DFT results

compound  space group  system  theory  remark  result
ZnWO3F2  Cmcm  Cl on O's site, site 8f at 0 0.16 0.11  r2SCAN with HSE06 band edges  -  0–0 transition energy for hole capture starting from charge state 0 3.83 eV; lattice relaxation energy for hole capture by the 0 charge state 1.03 eV; mean phonon energy ħω for hole capture at q = 0 88 meV; crossing-point barrier for nonradiative multiphonon hole capture by the center in charge state 0 1.92 eV; luminescence peak if a centre of charge 0 captures a hole radiatively 2.81 eV; free-to-bound emission linewidth at room temperature (hole capture in charge state 0) 0.73 eV
Bi$_{2}$WO$_{4}$(TeO$_{3}$)$_{2}$  C2/c, monoclinic  point defect $\mathrm{Te_{Bi}}$  r2SCAN+rVV10 with HSE06 band edges  -  0–0 transition energy for hole capture starting from charge state -3 2.58 eV; lattice relaxation energy for hole capture by the -3 charge state 0.85 eV; mean phonon energy ħω for hole capture at q = -3 38 meV; crossing-point barrier for nonradiative multiphonon hole capture by the center in charge state -3 0.88 eV; luminescence peak if a centre of charge -3 captures a hole radiatively 1.73 eV; free-to-bound emission linewidth at room temperature (hole capture in charge state -3) 0.53 eV
CsNaTiO3  Cmcm  O vacancy, site 8e at 0.29 0 0  r2SCAN with HSE06 band edges  further charges may be stable  0–0 transition energy for hole capture starting from charge state +1 3.05 eV; lattice relaxation energy for hole capture by the +1 charge state 1.36 eV; mean phonon energy ħω for hole capture at q = +1 50 meV; S (Huang–Rhys, lower bound) for h⁺ capture at q = +1 27.2; crossing-point barrier for nonradiative multiphonon hole capture by the center in charge state +1 0.52 eV; luminescence peak if a centre of charge +1 captures a hole radiatively 1.69 eV
Ag3NbS4  P-43m  Cl on S's site  r2SCAN+rVV10 with HSE06 band edges  -  0–0 transition energy for hole capture starting from charge state 0 1.38 eV; lattice relaxation energy for hole capture by the 0 charge state 0.31 eV; mean phonon energy ħω for hole capture at q = 0 27 meV; S (Huang–Rhys, lower bound) for h⁺ capture at q = 0 11.3; crossing-point barrier for nonradiative multiphonon hole capture by the center in charge state 0 0.91 eV; luminescence peak if a centre of charge 0 captures a hole radiatively 1.07 eV
Y(CN$_{2}$)F  P2$_{1}$/m, monoclinic  point defect $\mathrm{Zr_{Y}}$  r2SCAN with HSE06 band edges  -  0–0 transition energy for hole capture starting from charge state 0 3.25 eV; lattice relaxation energy for hole capture by the 0 charge state 0.74 eV; mean phonon energy ħω for hole capture at q = 0 88 meV; S (Huang–Rhys, lower bound) for h⁺ capture at q = 0 8.4; crossing-point barrier for nonradiative multiphonon hole capture by the center in charge state 0 2.15 eV; luminescence peak if a centre of charge 0 captures a hole radiatively 2.52 eV
β-LiAsSe$_{2}$  -  point defect $\mathrm{Se_{As}}$  r2SCAN with HSE06 band edges  -  ZPL energy for electron capture by the 0 charge state 0.67 eV; Franck–Condon shift for electron capture at charge 0 0.27 eV; mean energy of the phonons coupled to electron capture by a center of charge 0 19 meV; lower bound on the electron–phonon coupling strength (Huang–Rhys S) for electron capture at defect charge 0 14.1; classical barrier height E$_{b}$ for radiationless electron capture at defect charge 0 0.15 eV; emission peak energy for radiative electron capture in charge state 0 0.41 eV
Ba2YAlSe5  P-1  Zr on Y's site  r2SCAN+rVV10 with HSE06 band edges  further charges may be stable  0–0 transition energy for hole capture starting from charge state 0 1.91 eV; lattice relaxation energy for hole capture by the 0 charge state 0.43 eV; mean phonon energy ħω for hole capture at q = 0 21 meV; S (Huang–Rhys, lower bound) for h⁺ capture at q = 0 20.0; crossing-point barrier for nonradiative multiphonon hole capture by the center in charge state 0 1.27 eV; luminescence peak if a centre of charge 0 captures a hole radiatively 1.48 eV
bismuth magnesium oxide (Bi$_{2}$MgO$_{4}$)  C2/m, monoclinic  point defect $\mathrm{V_{Bi}}$  r2SCAN with HSE06 band edges  -  ZPL energy for electron capture by the -2 charge state 2.02 eV; Franck–Condon shift for electron capture at charge -2 1.13 eV; mean energy of the phonons coupled to electron capture by a center of charge -2 40 meV; lower bound on the electron–phonon coupling strength (Huang–Rhys S) for electron capture at defect charge -2 28.4; classical barrier height E$_{b}$ for radiationless electron capture at defect charge -2 0.18 eV; emission peak energy for radiative electron capture in charge state -2 0.89 eV
barium hexafluorohafnate  Cmme, orthorhombic  point defect $\mathrm{S_{F}}$, Wyckoff position 8m (0, 0.07, 0.16)  r2SCAN with HSE06 band edges  further charges may be stable  ZPL energy for electron capture by the 0 charge state 4.91 eV; Franck–Condon shift for electron capture at charge 0 1.65 eV; mean energy of the phonons coupled to electron capture by a center of charge 0 39 meV; lower bound on the electron–phonon coupling strength (Huang–Rhys S) for electron capture at defect charge 0 42.0; emission peak energy for radiative electron capture in charge state 0 3.26 eV
lutetium tungsten oxide (Lu$_{2}$WO$_{6}$)  P2$_{1}$2$_{1}$2$_{1}$, orthorhombic  point defect $\mathrm{V_{Lu}}$, at (0.01, 0.1, 0.47), Wyckoff 4a  r2SCAN with HSE06 band edges  further charges may be stable  ZPL energy for electron capture by the -2 charge state 2.93 eV; Franck–Condon shift for electron capture at charge -2 1.30 eV; mean energy of the phonons coupled to electron capture by a center of charge -2 51 meV; lower bound on the electron–phonon coupling strength (Huang–Rhys S) for electron capture at defect charge -2 25.5; classical barrier height E$_{b}$ for radiationless electron capture at defect charge -2 0.51 eV; emission peak energy for radiative electron capture in charge state -2 1.63 eV
calcium lanthanum silver telluride (CaLaAgTe$_{3}$)  P2$_{1}$/m, monoclinic  point defect $\mathrm{H_{i}}$  r2SCAN+rVV10 with HSE06 band edges  further charges may be stable  0–0 transition energy for hole capture starting from charge state -1 0.71 eV; lattice relaxation energy for hole capture by the -1 charge state 0.43 eV; mean phonon energy ħω for hole capture at q = -1 34 meV; crossing-point barrier for nonradiative multiphonon hole capture by the center in charge state -1 0.05 eV
delafossite YCuO$_{2}$  R$\bar{3}$m, rhombohedral  point defect $\mathrm{Mg_{Cu}}$  r2SCAN with HSE06 band edges  -  0–0 transition energy for hole capture starting from charge state 0 2.56 eV; lattice relaxation energy for hole capture by the 0 charge state 0.63 eV; mean phonon energy ħω for hole capture at q = 0 57 meV; crossing-point barrier for nonradiative multiphonon hole capture by the center in charge state 0 1.49 eV; luminescence peak if a centre of charge 0 captures a hole radiatively 1.93 eV; free-to-bound emission linewidth at room temperature (hole capture in charge state 0) 0.50 eV